At the PET-MAD-S 1.6 (machine-learned potential) level, Sr2Au (I4/mcm) shows a lowest Γ-point phonon frequency excluding acoustic modes (imaginary reported as negative) of 38.56 cm⁻¹.

At the r2SCAN level, RbReCl6 (R-3) shows a lowest Γ-point phonon frequency excluding acoustic modes (imaginary reported as negative) of 45.16 cm⁻¹.

According to r2SCAN, Ba2 Ge1 N4 Si1 (I-4) has a lowest Γ-point phonon frequency excluding acoustic modes (imaginary reported as negative) of 109.6 cm⁻¹, an average electronic part of the relative permittivity of 5.662, a n_∞ (orientational average) of 2.380 and a birefringence n_∥ − n_⊥ relative to the optic axis of -0.100.

At the r²SCAN+D3(BJ)-ATM level, F6 I1 Rb1 (R-3) (same cell size and shape as CsIF6) shows a lowest Γ-point phonon frequency excluding acoustic modes (imaginary reported as negative) of -83.52 cm⁻¹, an average electronic part of the relative permittivity of 2.219, a n_∞ (orientational average) of 1.490 and a birefringence n_∥ − n_⊥ relative to the optic axis of 0.022.